DFT results

Within r2SCAN+DMFT at 600 K with a fixed double counting, Mn₉Fe₄Ga₁₁ (Cmmm, orthorhombic) is found to have a proportion of states on the magnetic ions at the poorer edge of the DMFT band gap, defined as 0 if the gap is absent or set by a broad band of 0.00 %. Within r2SCAN, HfNbMn2 (P4/mmm) is found to have an abs. cross section per particle volume (small sphere in water, 400–700 nm) of 11 μm²/μm³ and an abs. cross section per particle volume (small sphere in water, 700–1350 nm) of 3.5 μm²/μm³. Within MACE-MPA-0 (machine-learned potential), BaPdAg₂Ga₄ (R-3m, rhombohedral) is found to have an E_f of -0.3 eV/atom. BeCdGe₂As₄ (I-4, tetragonal) was studied in PBEsol (remark: without LO-TO splitting), where its maximum zone-center phonon frequency (no LO-TO splitting) equals 482 cm^-1. Within r2SCAN, SnGe5C2 (Cmm2) (remark: without LO-TO splitting) is found to have a maximum zone-center phonon frequency (no LO-TO splitting) of 549 cm^-1. xenotime HoPO₄ (at 300 K) was studied in r2SCAN, where its lattice contribution to the thermal conductivity along a within one grain of size 100 nm equals 8.1 W/m-K, its κ_L along b in a single 100 nm grain equals 8.1 W/m-K and its phonon thermal conductivity in the c direction inside one 100 nm grain equals 9.8 W/m-K. YVSe₄ (P-1, triclinic) was studied in r2SCAN+rVV10, where its ω_max equals 425 cm^-1, its highest LO phonon frequency at Γ equals 425 cm^-1, its average phonon wavenumber equals 164 cm^-1, its Debye temperature from the mean lattice vibrational frequency equals 314 K, its width of the widest forbidden frequency range between phonon bands equals 112 cm^-1 and its zero-point vibrational energy equals 30.5 meV per atom. Zn4S3Te (R3m) (-4.5% uniaxial strain along [0001]) was studied in PBEsol, where its lowest optical-branch frequency at the BZ center (negative for an imaginary mode) equals 36.29 cm^-1. WMo₂Br₁₂ (P-31m, trigonal) was studied in r2SCAN+U+rVV10, where its average on-site plus induced spin moment μ_s per Mo equals 3 Bohr magnetons. Within PBEsol+DMFT, TaMn2Ga (P4/mmm) (+3.6% biaxial strain in the (001) plane) is found to have a max. long-lived d moment (PM state) of 1.029 Bohr magnetons, a largest unscreened (instantaneous) d-shell local moment of 2.139 Bohr magnetons and a mass enhancement factor of 2.317. Hf₂Nb₂C₃ (001) (C2/m, monoclinic) (16.0 Å film) was studied in rev-vdW-DF2, where its vacuum work function equals 3.8 eV. Sc₄Cu₃Ga₁₆ (P4/mmm, tetragonal) was studied in r2SCAN, where its energy width ΔE of the hyperbolic window equals 0.00 eV and its interband ε_2 averaged over 800–2500 nm equals 56.